Computed values

formula, symmetry, case, functional, remark, result
rhombohedral S2Se2Sn5Te, R3m, -0.8% biaxial strain parallel to (10-10), GAM, -, "energy relative to the unstrained cell 0.391 meV/atom; mean in-plane stress, positive in tension -0.213 GPa"
monoclinic ruthenium bismuth arsenide RuBiAs, P21/c, -, r2SCAN, -, elastic constant (C46) -11.8 GPa
orthorhombic W-Mn-Rh-Ir compound WMnRhIr, Pmmm, -, r2SCAN, -, field gradient Vzz (Mn) 1.58 ×10²¹ V/m²; quadrupole coupling size (Mn) 12.6 MHz; highest NQR line (Mn) 3.78 MHz
monoclinic Ga6Lu7O24RbSi2, C2, -, r2SCANh, -, static dielectric constant 12
orthorhombic lanthanum molybdenum arsenide La3MoAs5, Pbam, -, r2SCAN+rVV10, -, net magnetic moment 0.0 μB/atom
monoclinic magnesium cadmium selenide Mg2CdSe3, Cc, -, HSE06, -, theoretical band gap 2.9 eV
SiCN2, Pmn21, +2% biaxial strain in the (001) plane, r2SCAN, without LO-TO splitting, highest zone-center phonon frequency 1166 cm-1
monoclinic Al2Cu2S3Se, C2, (110) face, r2SCAN, -, surface energy 0.6 J/m2